crystal & symmetry & functional & remark & result \\
\hline
hexagonal YTaB$_4$ & P6/mmm & r2SCAN meta-GGA & - & net magnetic moment 0.00 μB per formula unit \\
MnFeB2 & I41md & DFT (PBEsol) & - & net magnetic moment 3.30 μB/formula unit \\
CaPr2S3 & P-3m1 & TASK & another spin order may be lower & magnetic moment per formula unit 5.31 μB \\
rhombohedral Ta$_2$Zn$_3$Al$_{14}$Ge & R$\bar{3}$m & DFT (PBEsol) & - & total spin moment 0.00 μB/formula unit \\
rhombohedral cobalt(III) fluoride & R$\bar{3}$c & LDA+U & other calculations of this phase find no net moment & total magnetic moment 4.00 μB per formula unit \\
Ca2Mn(PO4)2·2H2O & P-1 & r²SCAN+U & - & total spin moment per formula unit 0.00 μB \\
rhombohedral FeCl$_2$F$_6$ & R$\bar{3}$ & r²SCAN+D3(BJ) & another spin order may be lower & net magnetic moment 2.00 μB/formula unit \\
triclinic Fe$_4$SnSe$_3$S$_2$ & P$\bar{1}$ & r²SCAN+rVV10 & - & total spin moment 0.00 μB per formula unit \\
orthorhombic TaBr$_2$F$_2$ & Cmmm & rev-vdW-DF2 & - & magnetic moment per formula unit 0.00 μB \\
MnPtCo2 & P4mm & r2SCAN meta-GGA & another spin order may be lower & magnetic moment 7.54 μB per formula unit \\
tetragonal PbCuOSe & P4/nmm & DFT (PBEsol) & - & net magnetic moment per formula unit 0.00 μB \\
melilite-type Sr$_2$CuSi$_2$O$_7$ & - & r²SCAN-L & other calculations of this phase find no net moment & total magnetic moment 1.00 μB/formula unit \\
orthorhombic trifluorosilanol & C222$_1$ & r²SCAN+rVV10 & - & total magnetic moment 0.00 μB per formula unit \\
O3-type sodium chromium disulfide & - & DFT (PBE) & - & total spin moment 0.00 μB/formula unit \\
orthorhombic silyl fluoride & Cmc2$_1$ & r²SCAN+D4 & - & total magnetic moment 0.00 μB/formula unit \\
monoclinic iron(III) vanadate & C2/m & r²SCAN+U & - & magnetic moment per formula unit 0.00 μB \\
orthorhombic CaRuSiSe$_5$ & Pmmn & r2SCAN meta-GGA & the magnetic order is undecided & net moment per formula unit 0.19 μB \\
orthorhombic Au$_5$CdSi & Cmcm & r2SCAN meta-GGA & - & magnetic moment per formula unit 0.00 μB \\
trigonal SnVS$_2$Se$_2$ & P$\bar{3}$m1 & rVV10+SOC & another spin order may be lower & magnetic moment 1.04 μB per formula unit \\
KV4O10 & Pma2 & r²SCAN+U & - & magnetic moment 0.00 μB per formula unit \\
tetragonal Fe$_4$Pd$_{15}$Cu & P4/mmm & r2SCAN meta-GGA & - & net magnetic moment 18.54 μB/formula unit \\
hexagonal Zr$_5$Sn$_3$P & P6$_3$/mcm & r2SCAN meta-GGA & - & total spin moment 0.00 μB/formula unit \\
orthorhombic YInS$_3$ & Pnma & r2SCAN meta-GGA & - & net moment 0.00 μB/formula unit \\
monoclinic Na$_3$IrNi$_2$O$_6$ & C2/m & r2SCAN meta-GGA & - & total magnetic moment 0.01 μB per formula unit \\